First-principles data

DFT (r2SCAN) run on Pd8TiMg2 [C2/m, #12] finished: free-carrier plasma frequency = 3.04 eV, v_F,rms = 3.08 ×10⁵ m/s, bulk resistivity × electron mean free path = 20.0 ×10⁻¹⁶ Ω m², minimum plasma frequency = 2.40 eV, highest plasma frequency ω_p in any direction = 3.38 eV, product of resistivity and electron mean free path along the most favourable axis = 17.6 ×10⁻¹⁶ Ω m²
r2SCAN+rVV10 run on PdY6Te5 [C2/m, #12] finished: free-carrier plasma frequency = 1.55 eV, v_F,rms = 2.88 ×10⁵ m/s, bulk resistivity × electron mean free path = 63.4 ×10⁻¹⁶ Ω m², minimum plasma frequency = 1.43 eV, highest plasma frequency ω_p in any direction = 1.74 eV, product of resistivity and electron mean free path along the most favourable axis = 49.2 ×10⁻¹⁶ Ω m²
r2SCAN+rVV10 run on CuGaCr4Te8 [F-43m] finished: free-carrier plasma frequency = 0.87 eV, v_F,rms = 2.91 ×10⁵ m/s, bulk resistivity × electron mean free path = 221 ×10⁻¹⁶ Ω m², transport spin polarization = -41 %
DFT (r2SCAN) run on Au8Mg2Ca [C2/m, #12] finished: free-carrier plasma frequency = 5.26 eV, v_F,rms = 8.81 ×10⁵ m/s, bulk resistivity × electron mean free path = 16.8 ×10⁻¹⁶ Ω m², minimum plasma frequency = 4.58 eV, highest plasma frequency ω_p in any direction = 5.71 eV, product of resistivity and electron mean free path along the most favourable axis = 14.1 ×10⁻¹⁶ Ω m²
DFT (r2SCAN) run on La12Cu5Ga [Immm] finished: free-carrier plasma frequency = 2.05 eV, v_F,rms = 1.91 ×10⁵ m/s, bulk resistivity × electron mean free path = 24.5 ×10⁻¹⁶ Ω m², minimum plasma frequency = 1.84 eV, highest plasma frequency ω_p in any direction = 2.38 eV, product of resistivity and electron mean free path along the most favourable axis = 19.2 ×10⁻¹⁶ Ω m²
DFT (r2SCAN) run on Sn2Au5Sr2 [C2/m, #12] finished: free-carrier plasma frequency = 3.45 eV, v_F,rms = 5.29 ×10⁵ m/s, bulk resistivity × electron mean free path = 23.7 ×10⁻¹⁶ Ω m², minimum plasma frequency = 3.22 eV, highest plasma frequency ω_p in any direction = 3.78 eV, product of resistivity and electron mean free path along the most favourable axis = 20.2 ×10⁻¹⁶ Ω m²
DFT (r2SCAN) run on Ir2MoIn [P4/mmm] finished: free-carrier plasma frequency = 6.28 eV, v_F,rms = 7.12 ×10⁵ m/s, bulk resistivity × electron mean free path = 9.19 ×10⁻¹⁶ Ω m², minimum plasma frequency = 6.25 eV, highest plasma frequency ω_p in any direction = 6.29 eV, product of resistivity and electron mean free path along the most favourable axis = 8.95 ×10⁻¹⁶ Ω m²
DFT (r2SCAN) run on Al5CuPtBa [Imm2, #44] finished: free-carrier plasma frequency = 4.81 eV, v_F,rms = 7.89 ×10⁵ m/s, bulk resistivity × electron mean free path = 17.9 ×10⁻¹⁶ Ω m², minimum plasma frequency = 4.30 eV, highest plasma frequency ω_p in any direction = 5.57 eV, product of resistivity and electron mean free path along the most favourable axis = 13.5 ×10⁻¹⁶ Ω m²
r2SCAN+rVV10 run on ZrU3Tl3S8 [R-3m, #166] finished: free-carrier plasma frequency = 0.89 eV, v_F,rms = 2.27 ×10⁵ m/s, bulk resistivity × electron mean free path = 164 ×10⁻¹⁶ Ω m², minimum plasma frequency = 0.16 eV, highest plasma frequency ω_p in any direction = 1.08 eV, product of resistivity and electron mean free path along the most favourable axis = 113 ×10⁻¹⁶ Ω m²
DFT (r2SCAN) run on Ca3Pt3Al8 [C2/m] finished: free-carrier plasma frequency = 3.52 eV, v_F,rms = 5.68 ×10⁵ m/s, bulk resistivity × electron mean free path = 24.5 ×10⁻¹⁶ Ω m², minimum plasma frequency = 2.23 eV, highest plasma frequency ω_p in any direction = 4.72 eV, product of resistivity and electron mean free path along the most favourable axis = 13.7 ×10⁻¹⁶ Ω m²
DFT (r2SCAN) run on Ti2SiAs3 [P-4m2, #115] finished: free-carrier plasma frequency = 3.49 eV, v_F,rms = 5.07 ×10⁵ m/s, bulk resistivity × electron mean free path = 21.3 ×10⁻¹⁶ Ω m², minimum plasma frequency = 1.72 eV, highest plasma frequency ω_p in any direction = 4.10 eV, product of resistivity and electron mean free path along the most favourable axis = 15.6 ×10⁻¹⁶ Ω m²
r2SCAN+rVV10 run on UYK2S4 [P2/m, #10] finished: free-carrier plasma frequency = 1.05 eV, v_F,rms = 3.39 ×10⁵ m/s, bulk resistivity × electron mean free path = 159 ×10⁻¹⁶ Ω m², minimum plasma frequency = 0.59 eV, highest plasma frequency ω_p in any direction = 1.53 eV, product of resistivity and electron mean free path along the most favourable axis = 80.8 ×10⁻¹⁶ Ω m²
DFT (r2SCAN) run on BiAu2Mg2 [P4/mbm, #127] finished: free-carrier plasma frequency = 6.85 eV, v_F,rms = 10.6 ×10⁵ m/s, bulk resistivity × electron mean free path = 12.2 ×10⁻¹⁶ Ω m², minimum plasma frequency = 6.01 eV, highest plasma frequency ω_p in any direction = 8.28 eV, product of resistivity and electron mean free path along the most favourable axis = 9.00 ×10⁻¹⁶ Ω m²
DFT (r2SCAN) run on In9Ir4Y11 [Cmmm, #65] finished: free-carrier plasma frequency = 3.07 eV, v_F,rms = 4.06 ×10⁵ m/s, bulk resistivity × electron mean free path = 25.2 ×10⁻¹⁶ Ω m², minimum plasma frequency = 1.56 eV, highest plasma frequency ω_p in any direction = 4.60 eV, product of resistivity and electron mean free path along the most favourable axis = 12.9 ×10⁻¹⁶ Ω m²
DFT (r2SCAN) run on TaNb3Mn4 [P4/mmm] finished: free-carrier plasma frequency = 4.83 eV, v_F,rms = 6.79 ×10⁵ m/s, bulk resistivity × electron mean free path = 14.7 ×10⁻¹⁶ Ω m², minimum plasma frequency = 4.52 eV, highest plasma frequency ω_p in any direction = 4.98 eV, product of resistivity and electron mean free path along the most favourable axis = 13.9 ×10⁻¹⁶ Ω m²
DFT (r2SCAN) run on Ag7La3Si4 [C2/m, #12] finished: free-carrier plasma frequency = 2.67 eV, v_F,rms = 4.31 ×10⁵ m/s, bulk resistivity × electron mean free path = 31.2 ×10⁻¹⁶ Ω m², minimum plasma frequency = 2.00 eV, highest plasma frequency ω_p in any direction = 3.48 eV, product of resistivity and electron mean free path along the most favourable axis = 19.0 ×10⁻¹⁶ Ω m²
DFT (r2SCAN) run on Al5Zn2Zr [I4/mmm, #139] finished: free-carrier plasma frequency = 4.70 eV, v_F,rms = 5.72 ×10⁵ m/s, bulk resistivity × electron mean free path = 13.9 ×10⁻¹⁶ Ω m², minimum plasma frequency = 4.48 eV, highest plasma frequency ω_p in any direction = 5.10 eV, product of resistivity and electron mean free path along the most favourable axis = 11.3 ×10⁻¹⁶ Ω m²
DFT (r2SCAN) run on Rh3MgC [Pm-3m, #221] finished: free-carrier plasma frequency = 4.19 eV, v_F,rms = 3.57 ×10⁵ m/s, bulk resistivity × electron mean free path = 10.7 ×10⁻¹⁶ Ω m²
DFT (r2SCAN) run on In3Ag2Mg3 [R32, #155] finished: free-carrier plasma frequency = 5.10 eV, v_F,rms = 7.09 ×10⁵ m/s, bulk resistivity × electron mean free path = 15.0 ×10⁻¹⁶ Ω m², minimum plasma frequency = 4.73 eV, highest plasma frequency ω_p in any direction = 5.77 eV, product of resistivity and electron mean free path along the most favourable axis = 11.7 ×10⁻¹⁶ Ω m²
DFT (r2SCAN) run on Ga3InBa3 [C2/m, #12] finished: free-carrier plasma frequency = 1.52 eV, v_F,rms = 2.25 ×10⁵ m/s, bulk resistivity × electron mean free path = 52.9 ×10⁻¹⁶ Ω m², minimum plasma frequency = 1.42 eV, highest plasma frequency ω_p in any direction = 1.58 eV, product of resistivity and electron mean free path along the most favourable axis = 48.7 ×10⁻¹⁶ Ω m²
r2SCAN+rVV10 run on Nb2CuS6 [C2/m, #12] finished: free-carrier plasma frequency = 1.86 eV, v_F,rms = 2.54 ×10⁵ m/s, bulk resistivity × electron mean free path = 40.8 ×10⁻¹⁶ Ω m², minimum plasma frequency = 0.91 eV, highest plasma frequency ω_p in any direction = 2.78 eV, product of resistivity and electron mean free path along the most favourable axis = 20.4 ×10⁻¹⁶ Ω m²
DFT (r2SCAN) run on V2ZrB2 [I4/mmm, #139] finished: free-carrier plasma frequency = 4.86 eV, v_F,rms = 5.12 ×10⁵ m/s, bulk resistivity × electron mean free path = 11.2 ×10⁻¹⁶ Ω m², minimum plasma frequency = 4.70 eV, highest plasma frequency ω_p in any direction = 4.93 eV, product of resistivity and electron mean free path along the most favourable axis = 10.8 ×10⁻¹⁶ Ω m²
DFT (r2SCAN) run on Al4AuPtY2 [Amm2, #38] finished: free-carrier plasma frequency = 3.48 eV, v_F,rms = 6.15 ×10⁵ m/s, bulk resistivity × electron mean free path = 27.1 ×10⁻¹⁶ Ω m², minimum plasma frequency = 2.41 eV, highest plasma frequency ω_p in any direction = 4.21 eV, product of resistivity and electron mean free path along the most favourable axis = 18.8 ×10⁻¹⁶ Ω m²
DFT (r2SCAN) run on RuCo5Zr6 [Cmmm, #65] finished: free-carrier plasma frequency = 3.88 eV, v_F,rms = 4.14 ×10⁵ m/s, bulk resistivity × electron mean free path = 14.9 ×10⁻¹⁶ Ω m², minimum plasma frequency = 3.79 eV, highest plasma frequency ω_p in any direction = 3.95 eV, product of resistivity and electron mean free path along the most favourable axis = 14.1 ×10⁻¹⁶ Ω m²
DFT (r2SCAN) run on Rh5AgS8 [F-43m, #216] finished: free-carrier plasma frequency = 1.41 eV, v_F,rms = 1.79 ×10⁵ m/s, bulk resistivity × electron mean free path = 47.0 ×10⁻¹⁶ Ω m², transport spin polarization = 100 %
r2SCAN+rVV10 run on GeTe (germanium monotelluride) [P3m1, #156] finished: free-carrier plasma frequency = 1.33 eV, v_F,rms = 4.47 ×10⁵ m/s, bulk resistivity × electron mean free path = 128 ×10⁻¹⁶ Ω m², minimum plasma frequency = 1.28 eV, highest plasma frequency ω_p in any direction = 1.41 eV, product of resistivity and electron mean free path along the most favourable axis = 115 ×10⁻¹⁶ Ω m²
DFT (r2SCAN) run on Sr3MgCu3 [Cmcm] finished: free-carrier plasma frequency = 2.81 eV, v_F,rms = 4.25 ×10⁵ m/s, bulk resistivity × electron mean free path = 28.4 ×10⁻¹⁶ Ω m², minimum plasma frequency = 2.38 eV, highest plasma frequency ω_p in any direction = 3.09 eV, product of resistivity and electron mean free path along the most favourable axis = 24.5 ×10⁻¹⁶ Ω m²
DFT (r2SCAN) run on FePt2Cu [P4/mmm] finished: free-carrier plasma frequency = 3.13 eV, v_F,rms = 4.17 ×10⁵ m/s, bulk resistivity × electron mean free path = 23.3 ×10⁻¹⁶ Ω m², minimum plasma frequency = 2.84 eV, highest plasma frequency ω_p in any direction = 3.65 eV, product of resistivity and electron mean free path along the most favourable axis = 16.3 ×10⁻¹⁶ Ω m²
DFT (r2SCAN) run on Pd3BaP2 [C2/m, #12] finished: free-carrier plasma frequency = 3.24 eV, v_F,rms = 3.89 ×10⁵ m/s, bulk resistivity × electron mean free path = 20.2 ×10⁻¹⁶ Ω m², minimum plasma frequency = 2.06 eV, highest plasma frequency ω_p in any direction = 4.28 eV, product of resistivity and electron mean free path along the most favourable axis = 12.5 ×10⁻¹⁶ Ω m²
DFT (r2SCAN) run on AlNi2Nd2 [Immm, #71] finished: free-carrier plasma frequency = 3.69 eV, v_F,rms = 3.90 ×10⁵ m/s, bulk resistivity × electron mean free path = 14.9 ×10⁻¹⁶ Ω m², minimum plasma frequency = 3.26 eV, highest plasma frequency ω_p in any direction = 4.00 eV, product of resistivity and electron mean free path along the most favourable axis = 14.0 ×10⁻¹⁶ Ω m²
r2SCAN+rVV10 run on Y6SiTe3S2 [C2/m] finished: free-carrier plasma frequency = 3.45 eV, v_F,rms = 5.58 ×10⁵ m/s, bulk resistivity × electron mean free path = 23.9 ×10⁻¹⁶ Ω m², minimum plasma frequency = 2.27 eV, highest plasma frequency ω_p in any direction = 3.96 eV, product of resistivity and electron mean free path along the most favourable axis = 18.2 ×10⁻¹⁶ Ω m²
DFT (r2SCAN) run on RhZr3N [Cmcm, #63] finished: free-carrier plasma frequency = 3.11 eV, v_F,rms = 3.47 ×10⁵ m/s, bulk resistivity × electron mean free path = 18.8 ×10⁻¹⁶ Ω m², minimum plasma frequency = 2.79 eV, highest plasma frequency ω_p in any direction = 3.57 eV, product of resistivity and electron mean free path along the most favourable axis = 14.3 ×10⁻¹⁶ Ω m²